Compound  Symmetry  Case  Method  Remark  Result
Ga3InSr2Zn4  P-4m2, tetragonal  -  r2SCAN meta-GGA  -  width of the energy range where the principal components of Re ε differ in sign 0.00 eV; average interband ε₂ between 800 and 2500 nm 22
Hf3Sn  P63/mmc  -  r2SCAN meta-GGA  -  reflectance (λ = 450 nm) 49 %; reflectance (λ = 550 nm) 50 %; reflectance (λ = 633 nm) 55 %; reflectance (λ = 650 nm) 55 %
CN4Zr5  R-3m, rhombohedral  (0001) facet, outermost layer Zr, subsurface C  r2SCAN meta-GGA  -  electron work function 4.4 eV
CuCo5  P-62m  -  optB88-vdW  doubtful: it includes the strain energy of another functional's geometry  ΔEf 0.1 eV atom⁻¹
H4MgSr  Cmc21, orthorhombic  -  r2SCAN meta-GGA  -  wavenumber of the most intense infrared band 656 cm-1; integrated IR intensity (strongest peak) 2784 km/mol; summed IR intensity ΣI_IR 11558 km/mol; maximum polar-mode LO frequency ωLO 1444 cm-1
Ag2BaMnO8V2  P-3, trigonal  -  r2SCAN+U shifted to the HSE06 gap  -  refractive index in the long-wavelength limit 2.15; optical dielectric constant 4.62; refractive index at 589 nm 2.24; long-wavelength Δn 0.025; Δn at 589 nm 0.012; Abbe number 17
MnSiZr  Pnma, orthorhombic  -  r2SCAN, by a search for non-collinear orders  -  net magnetisation with non-collinear spins allowed 0.00 μB per formula unit
dry ice (carbon dioxide)  -  (111) facet  r2SCAN+rVV10  -  surface ionization energy 9.2 eV